DFT results

With a photodiode's simulation (drift-diffusion, with HSE06's gap and AMSET on r2SCAN's bands), we obtain for Sr2LaAlGe2O9 [P3m1] (wavelength: 248, thickness: 2000, diameter: 50, bias: 3, gap: HSE06, bands: semilocal) a photodiode 3 dB bandwidth of 7.30 GHz, a quantum efficiency under 248 nm illumination of 100 %, a η × f_3dB of 7.30 GHz and a photodiode saturation current density of 1036.1 A/cm².

With r²SCAN, we obtain for the O 1s photoelectron line of spinel Cu2GeO4 (reference: IrO2, in space group 136) a binding energy with respect to the top of the valence band of 529.29 eV, a core-level ΔE_b of -0.71 eV, an initial-state CLS of -2.05 eV and a core-hole screening contribution to the binding energy shift of 1.34 eV.